Simulation summary

compound	symmetry	theory	result
Y<sub>2</sub>Ni<sub>2</sub>Au	No. 65	GGA-PBEsol	cell volume 184.8 Å³; number of atoms in the cell 10
Sn5Si	Cmc21	HSE	cell volume 837.9 Å³; number of formula units Z 4
Ru<sub>3</sub>Sn<sub>7</sub>	No. 229	MACE-MPA-0 (a learned potential that was trained on PBE), at its own relaxed structure and not DFT's	cell volume 832.8 Å³; number of atoms in the cell 40
CdIn	R-3m	GGA-PBE	cell volume (hexagonal axes) 152.0 Å³; number of atoms in the cell 6
CuZnGa2	Cmcm	PET-MAD-S 1.6 (machine-learned potential)	cell volume 247.6 Å³; number of formula units Z 4
NbRuNiAl	No. 119	LDA	cell volume 107.8 Å³; number of formula units Z 2
Ca<sub>2</sub>ZnTe<sub>3</sub>	No. 164	r²SCAN	cell volume (Z = 1) 176.7 Å³
Ti<sub>5</sub>Te	No. 65	r²SCAN	cell volume (Z = 2) 214.1 Å³; volume per atom 17.84 Å³